First-principles data

[DFT-r2SCAN] amorphous Al64La18Y18 oxide (remark: a learned potential made the glass): static k value = 12.931
[DFT-r2SCAN] a-Sn0.76Mg0.18Ga0.06O1.79 (remark: a learned potential made the glass): static k value = 13.111
[DFT-r2SCAN] a-Al0.51Hf0.49O1.75 (remark: a learned potential made the glass): static k value = 13.816
[DFT-r2SCAN] a-Se0.37Ge0.29Sb0.24Te0.1 (remark: a learned potential made the glass): static k value = 27.417
[DFT-r2SCAN] amorphous Ge27As6Se40Te27 (remark: a learned potential made the glass): static k value = 13.103
[DFT-r2SCAN] a-Hf0.68Nb0.21Bi0.11O2.05 (remark: a learned potential made the glass): static k value = 19.533
[DFT-r2SCAN] amorphous Al77Si17Ca6 oxide (remark: a learned potential made the glass): static k value = 7.704
[DFT-r2SCAN] a-Si0.55Zr0.18Mg0.16P0.11O1.89 (remark: a learned potential made the glass): static k value = 6.508
[DFT-r2SCAN] a-Nb0.65Ti0.35O2.33 (remark: a learned potential made the glass): static k value = 26.594
[DFT-r2SCAN] a-Te0.66Ge0.26S0.08 (remark: a learned potential made the glass): static k value = 22.824
[DFT-r2SCAN] a-La0.79Mg0.21O1.4 (remark: a learned potential made the glass): static k value = 23.612
[DFT-r2SCAN] a-Se0.46Ge0.25Ga0.19Te0.1 (remark: a learned potential made the glass): static k value = 15.890
[DFT-r2SCAN] amorphous aluminum hafnium oxynitride (Al0.7Hf0.3O0.842N0.538) (remark: a learned potential made the glass): static k value = 12.385
[DFT-r2SCAN] amorphous silicon-boron-nitrogen-hydrogen (15 at.% Si, 17 at.% B, 38 at.% N and 30 at.% H, density 2.367 g/cm³) (remark: a learned potential made the glass): static k value = 7.00
[DFT-r2SCAN] a-Sn0.73W0.16In0.11O2.1 (remark: a learned potential made the glass): static k value = 15.045
[DFT-r2SCAN] amorphous Ge34As30Te22Se14 (remark: a learned potential made the glass): static k value = 19.459
[DFT-r2SCAN] a-Te0.37Ge0.3As0.2S0.13 (remark: a learned potential made the glass): static k value = 19.4
[DFT-r2SCAN] amorphous Ti58Ta42 oxide (remark: a learned potential made the glass): static k value = 24.231
[DFT-r2SCAN] amorphous Al90Si10 oxide (remark: a learned potential made the glass): static k value = 8.163
[DFT-r2SCAN] a-Si0.75P0.18Al0.07O2.06 (remark: a learned potential made the glass): static k value = 4.065
[DFT-r2SCAN] a-Hf0.44Si0.35Ti0.21Ox (remark: a learned potential made the glass): static k value = 12.368
[DFT-r2SCAN] amorphous Si95Zr5 oxide (remark: a learned potential made the glass): static k value = 4.08
[DFT-r2SCAN] amorphous Si38Se41Te21 (remark: a learned potential made the glass): static k value = 7.077
[DFT-r2SCAN] amorphous Si75Ti25 oxide (remark: a learned potential made the glass): static k value = 5.387
[DFT-r2SCAN] a-Ta0.59La0.41O2.09 (remark: a learned potential made the glass): static k value = 19.880
[DFT-r2SCAN] amorphous N42Si30C28 at 3.227 g/cm³ (remark: a learned potential made the glass): static k value = 12.6
[DFT-r2SCAN] a-Hf0.51Si0.37Al0.12O1.94 (remark: a learned potential made the glass): static k value = 11.023
[DFT-r2SCAN] a-Ge0.42Se0.39Te0.19 (remark: a learned potential made the glass): static k value = 18.491
[DFT-r2SCAN] a-Hf0.74Ti0.26Ox (remark: a learned potential made the glass): static k value = 21.763
[DFT-r2SCAN] amorphous Si51Ge25Sr24 oxide (remark: a learned potential made the glass): static k value = 6.576
[DFT-r2SCAN] amorphous hafnium aluminum silicon zirconium oxynitride (Hf0.44Al0.29Si0.17Zr0.1O1.372N0.322) (remark: a learned potential made the glass): static k value = 13.189
[DFT-r2SCAN] a-Ta0.73Y0.27O2.23 (remark: a learned potential made the glass): static k value = 17.773